Computed values

Sn3Se2S2 (space group C2/m) was studied in r2SCAN with spin–orbit coupling (remark: The undoped crystal's own electrons and holes change the coefficient by 10 μV/K or more up to 10¹⁸ per cm³ at 600 K and up to 10¹⁹ at 900 K, and the second set's often at heavier doping and lower temperature too. Those values, of which some even have their sign reversed, hang on the gap, and on giving electrons and holes the same relaxation time. r2SCAN usually makes a gap too narrow. HSE06 gives these bands a gap of 0.94 eV), where its undoped Seebeck coefficient along the third-best conducting direction at 300 K equals 645 μV K⁻¹, its undoped Seebeck coefficient along the third-best conducting direction at 600 K equals 312 μV K⁻¹ and its undoped Seebeck coefficient along the third-best conducting direction at 900 K equals 159 μV K⁻¹.
HfTi2Te6 (space group P-31m) was studied in r2SCAN+rVV10, where its density of states at the Fermi energy including spin-orbit interaction equals 0.39 per eV per atom.
Within DFT-r2SCAN, Zr4P3O (space group Cmmm) is found to have a unit-cell edge length a of 7.269 angstrom, a b-axis length of 10.25 angstrom, a c-axis lattice parameter of 3.638 angstrom, a density ρ of 5.804 g/cm^3, a mean nearest-neighbour (NN) spacing of 2.501 angstrom and a shortest O–neighbor distance in the first coordination shell of 2.408 angstrom.
Within AM05, Ba2SrCl6 (space group P-62m) (+1.5% shear strain between [1-100] and [0001]) is found to have a computed minimum vertical band gap of 4.367 eV.
HfTaCu (space group P4/nmm) was studied in DFT-r2SCAN, where its abs(C_Q) for Ta equals 1252 MHz, its highest pure quadrupole resonance frequency of tantalum equals 268 MHz, its EFG tensor eigenvalue V_zz for Cu equals -0.26 ×10²¹ V/m², its asymmetry parameter η of the Cu EFG tensor equals 0.00, its abs(C_Q) for Cu equals 1.39 MHz and its highest pure quadrupole resonance frequency of copper equals 0.695 MHz.
Sr3Sb2O6 (space group P-1) was studied in DFT-r2SCAN, where its incompressibility equals 45 GPa.
Within AM05, MgCdSc8Zr2 (space group I4/mmm) is found to have a DOS within ~0.4 eV of E_F of 1.460 states/eV per atom.
Within DFT-r2SCAN, Bi2O2(SeO4) (space group Ccce) is found to have a number of 6s electrons per bismuth atom in filled states of 1.8, a mean energy of the filled bismuth 6s states measured from the valence band edge of -7.95 eV, a number of 6p electrons per bismuth atom in filled states of 1.2, a mean energy of the filled bismuth 6p states measured from the valence band edge of -3.56 eV, a number of 4p electrons per selenium atom in filled states of 1.4 and a mean energy of the filled selenium 4p states measured from the valence band edge of -5.99 eV.